First-principles data

r2SCAN run on GeCl in #166 finished: high-frequency relative permittivity = 7.90
HSE06 run on CuSeO4 in P21/m finished: high-frequency relative permittivity = 3.40, real part of the refractive index = 1.84, Δn = 0.053, R (below E_g) = 0.088, electronic part of the polarisability (α_el) = 7.76 Å³ per formula unit
r2SCAN and r2SCAN+rVV10 run on Nb3Bi5O15 in #30 (remark: has imaginary modes) finished: high-frequency relative permittivity = 5.60, real part of the refractive index = 2.37, Δn = 0.120, R (below E_g) = 0.165, electronic part of the polarisability (α_el) = 46.8 Å³ per formula unit, highest infrared-active longitudinal optical mode frequency = 925 1/cm
HSE06 run on CuAl3As2Se2 in P-4m2 finished: high-frequency relative permittivity = 7.19, real part of the refractive index = 2.68, Δn = 0.008, R (below E_g) = 0.209, electronic part of the polarisability (α_el) = 28.6 Å³ per formula unit
r2SCAN+rVV10 and PBEsol+U run on BaCaMnTe3 in Cmcm finished: high-frequency relative permittivity = 7.07, ε_0 − ε_∞ = 5.61, real part of the refractive index = 2.66, Δn = 0.077, R (below E_g) = 0.206, electronic part of the polarisability (α_el) = 31.9 Å³ per formula unit
HSE06 run on ZnO in R3m finished: high-frequency relative permittivity = 3.81, real part of the refractive index = 1.95, Δn = 0.008, R (below E_g) = 0.104, electronic part of the polarisability (α_el) = 2.73 Å³ per formula unit [observed: ZnO (wurtzite, P63mc): electronic permittivity 3.73 (300 K, square of refractive index), refractive index 2.029 (one of two listed values); ZnO (zincite, P63mc): size of the birefringence 0.016 (at 589 nm, uniaxial positive)]
r2SCAN run on Zn4P6N12S in #217 finished: high-frequency relative permittivity = 4.23, ε_0 − ε_∞ = 3.86, real part of the refractive index = 2.06, Δn = 0.000, R (below E_g) = 0.119, electronic part of the polarisability (α_el) = 33.8 Å³ per formula unit
HSE06 run on Ba3BN3 in P4/mmm finished: high-frequency relative permittivity = 5.13, real part of the refractive index = 2.26, Δn = 0.440, R (below E_g) = 0.150, electronic part of the polarisability (α_el) = 20.4 Å³ per formula unit
HSE06 run on rocksalt SrS finished: high-frequency relative permittivity = 4.21, real part of the refractive index = 2.05, Δn = 0.000, R (below E_g) = 0.119, electronic part of the polarisability (α_el) = 6.72 Å³ per formula unit [observed: electronic permittivity 4.36 (rock-salt), refractive index 2.11 (at 590 nm)]
HSE06 run on Mn6O7F5 in #8 finished: high-frequency relative permittivity = 4.53, real part of the refractive index = 2.13, Δn = 0.550, R (below E_g) = 0.130, electronic part of the polarisability (α_el) = 25.5 Å³ per formula unit
r2SCAN run on CuMgInTe3 in C2221 finished: high-frequency relative permittivity = 8.59, minimum optical phonon frequency at q = 0 = 45 1/cm, highest zone-centre phonon wavenumber with the longitudinal-optical (LO) correction = 292 1/cm
PBE0 run on ordered CsRb1.5K0.5TaO4 in #146 finished: high-frequency relative permittivity = 2.46, minimum optical phonon frequency at q = 0 = 16 1/cm, highest zone-centre phonon wavenumber with the longitudinal-optical (LO) correction = 853 1/cm
r2SCAN+U and HSE06 run on WScMnO6 in #102 (remark: has imaginary modes) finished: high-frequency relative permittivity = 5.18, real part of the refractive index = 2.28, Δn = 0.211, R (below E_g) = 0.152, electronic part of the polarisability (α_el) = 14.1 Å³ per formula unit, highest infrared-active longitudinal optical mode frequency = 856 1/cm
HSE06 run on BaPtAs2O8 in #12 finished: high-frequency relative permittivity = 3.56, real part of the refractive index = 1.89, Δn = 0.093, R (below E_g) = 0.094, electronic part of the polarisability (α_el) = 19.1 Å³ per formula unit
HSE06 run on hexagonal ZnS finished: high-frequency relative permittivity = 5.10, real part of the refractive index = 2.26, Δn = 0.022, R (below E_g) = 0.149, electronic part of the polarisability (α_el) = 5.40 Å³ per formula unit [observed: ZnS (cubic, F-43m): refractive index 2.35 (at 633 nm, bulk); ZnS (phase not stated): electronic permittivity 5.13; ZnS (wurtzite, P63mc): size of the birefringence 0.02]
HSE06 run on scheelite-type SmAsO4 finished: high-frequency relative permittivity = 3.55, real part of the refractive index = 1.89, Δn = 0.029, R (below E_g) = 0.094, electronic part of the polarisability (α_el) = 8.09 Å³ per formula unit
r2SCAN+U and HSE06 run on LiLa4NiO8 in Cmmm finished: high-frequency relative permittivity = 4.70, ε_0 − ε_∞ = 30.5, real part of the refractive index = 2.17, Δn = 0.079, R (below E_g) = 0.136, electronic part of the polarisability (α_el) = 24.0 Å³ per formula unit
HSE06, on the structure from r2SCAN run on MnTiO4 in Cmmm finished: high-frequency relative permittivity = 7.17
r2SCAN+rVV10 and HSE06 run on EuPSe3 in P21/c finished: high-frequency relative permittivity = 6.26, ε_0 − ε_∞ = 3.04, real part of the refractive index = 2.50, Δn = 0.043, R (below E_g) = 0.184, electronic part of the polarisability (α_el) = 19.6 Å³ per formula unit
r2SCAN run on GaTa(PO4)2(SO4) in Cc (remark: has imaginary modes) finished: high-frequency relative permittivity = 2.89, real part of the refractive index = 1.70, Δn = 0.037, R (below E_g) = 0.067, electronic part of the polarisability (α_el) = 21.2 Å³ per formula unit, highest infrared-active longitudinal optical mode frequency = 1350 1/cm
HSE06 run on Rb2SbF5 in #63 finished: high-frequency relative permittivity = 2.18, minimum optical phonon frequency at q = 0 = -15 1/cm, highest zone-centre phonon wavenumber with the longitudinal-optical (LO) correction = 562 1/cm
B3LYP run on gamma-AgI finished: high-frequency relative permittivity = 4.17 [observed: electronic permittivity 4.9 (zincblende)]
r2SCAN and PBEsol+U run on K3Cr11S18 in C2/m finished: high-frequency relative permittivity = 9.53, ε_0 − ε_∞ = 4.51, real part of the refractive index = 3.09, Δn = 0.426, R (below E_g) = 0.261, electronic part of the polarisability (α_el) = 107 Å³ per formula unit
r2SCAN and r2SCAN+rVV10 run on CH3LaO7S in #78 finished: high-frequency relative permittivity = 2.80, ε_0 − ε_∞ = 5.57, real part of the refractive index = 1.67, Δn = 0.018, R (below E_g) = 0.064, electronic part of the polarisability (α_el) = 12.7 Å³ per formula unit